CdSeO₄·H₂O (space group P2₁/c), CB electrons by r2SCAN+SOC => thermoelectric power at room temperature and a carrier density of 1e+18 cm⁻³ -387 μV/K, thermoelectric power at room temperature and a carrier density of 1e+19 cm⁻³ -198 μV/K, thermoelectric power at room temperature and a carrier density of 1e+20 cm⁻³ -61 μV/K
glaserite-type K₃HoV₂O₈, holes by hybrid DFT (HSE06) => thermoelectric power at room temperature and a carrier density of 1e+18 cm⁻³ 760 μV/K, thermoelectric power at room temperature and a carrier density of 1e+19 cm⁻³ 562 μV/K, thermoelectric power at room temperature and a carrier density of 1e+20 cm⁻³ 364 μV/K, thermoelectric power at room temperature and a carrier density of 1e+21 cm⁻³ 172 μV/K
Sr2SnTe2S2 (space group P21/m), holes by r2SCAN+SOC (remark: The undoped crystal's own electrons and holes change the coefficient by 10 μV/K or more up to 10¹⁸ per cm³ at 600 K and up to 10¹⁹ at 900 K, and the second set's often at heavier doping and lower temperature too. Those values, of which some even have their sign reversed, hang on the gap, and on giving electrons and holes the same relaxation time. r2SCAN usually makes a gap too narrow. HSE06 gives these bands a gap of 0.87 eV) => thermoelectric power at room temperature and a carrier density of 1e+18 cm⁻³ 410 μV/K, thermoelectric power at room temperature and a carrier density of 1e+19 cm⁻³ 221 μV/K, thermoelectric power at room temperature and a carrier density of 1e+20 cm⁻³ 81 μV/K, thermoelectric power at room temperature and a carrier density of 1e+21 cm⁻³ 16 μV/K
SbOF₃ (space group P-1), CB electrons by r2SCAN+SOC => thermoelectric power at room temperature and a carrier density of 1e+18 cm⁻³ -451 μV/K, thermoelectric power at room temperature and a carrier density of 1e+19 cm⁻³ -257 μV/K, thermoelectric power at room temperature and a carrier density of 1e+20 cm⁻³ -95 μV/K, thermoelectric power at room temperature and a carrier density of 1e+21 cm⁻³ -24 μV/K
glaserite-type tripotassium sodium diselenate (space group P-3m1), holes by HSE06+SOC (remark: The holes are so heavy that they may hop rather than move in bands, which the calculation assumes) => thermoelectric power at room temperature and a carrier density of 1e+18 cm⁻³ 817 μV/K, thermoelectric power at room temperature and a carrier density of 1e+19 cm⁻³ 619 μV/K, thermoelectric power at room temperature and a carrier density of 1e+20 cm⁻³ 420 μV/K, thermoelectric power at room temperature and a carrier density of 1e+21 cm⁻³ 222 μV/K
BaGaSbO5 (space group C2/c), electrons by HSE06+SOC => thermoelectric power at room temperature and a carrier density of 1e+18 cm⁻³ -354 μV/K, thermoelectric power at room temperature and a carrier density of 1e+19 cm⁻³ -169 μV/K, thermoelectric power at room temperature and a carrier density of 1e+20 cm⁻³ -48 μV/K
boron carbide (space group Cm), CB electrons by HSE06+SOC => thermoelectric power at room temperature and a carrier density of 1e+18 cm⁻³ -578 μV/K, thermoelectric power at room temperature and a carrier density of 1e+19 cm⁻³ -381 μV/K, thermoelectric power at room temperature and a carrier density of 1e+20 cm⁻³ -199 μV/K, thermoelectric power at room temperature and a carrier density of 1e+21 cm⁻³ -69 μV/K
PbGe(PO₄)₂ (space group C2/c), holes by r2SCAN+SOC => thermoelectric power at room temperature and a carrier density of 1e+18 cm⁻³ 600 μV/K, thermoelectric power at room temperature and a carrier density of 1e+19 cm⁻³ 402 μV/K, thermoelectric power at room temperature and a carrier density of 1e+20 cm⁻³ 213 μV/K, thermoelectric power at room temperature and a carrier density of 1e+21 cm⁻³ 73 μV/K
ScSbSe3 (space group P21/m), electrons by r2SCAN+SOC (remark: The undoped crystal's own electrons and holes change the coefficient by 10 μV/K or more up to 10¹⁹ per cm³ at 900 K, and the second set's often at heavier doping and lower temperature too. Those values hang on the gap, and on giving electrons and holes the same relaxation time. r2SCAN usually makes a gap too narrow. HSE06 gives these bands a gap of 1.08 eV) => thermoelectric power at room temperature and a carrier density of 1e+18 cm⁻³ -525 μV/K, thermoelectric power at room temperature and a carrier density of 1e+19 cm⁻³ -327 μV/K, thermoelectric power at room temperature and a carrier density of 1e+20 cm⁻³ -136 μV/K, thermoelectric power at room temperature and a carrier density of 1e+21 cm⁻³ -28 μV/K
Cu₂ZnSnTeSe₃ (space group Cm), CB electrons by HSE06+SOC => thermoelectric power at room temperature and a carrier density of 1e+18 cm⁻³ -230 μV/K, thermoelectric power at room temperature and a carrier density of 1e+19 cm⁻³ -112 μV/K, thermoelectric power at room temperature and a carrier density of 1e+20 cm⁻³ -47 μV/K
Ba4Nb2O9 (space group P63/m), holes by r2SCAN+SOC (remark: The holes are so heavy that they may hop rather than move in bands, which the calculation assumes) => thermoelectric power at room temperature and a carrier density of 1e+18 cm⁻³ 764 μV/K, thermoelectric power at room temperature and a carrier density of 1e+19 cm⁻³ 566 μV/K, thermoelectric power at room temperature and a carrier density of 1e+20 cm⁻³ 367 μV/K, thermoelectric power at room temperature and a carrier density of 1e+21 cm⁻³ 167 μV/K
BaZn₂Si₂O₇ (space group Cmcm), holes by HSE06+SOC => thermoelectric power at room temperature and a carrier density of 1e+18 cm⁻³ 642 μV/K, thermoelectric power at room temperature and a carrier density of 1e+19 cm⁻³ 444 μV/K, thermoelectric power at room temperature and a carrier density of 1e+20 cm⁻³ 249 μV/K, thermoelectric power at room temperature and a carrier density of 1e+21 cm⁻³ 76 μV/K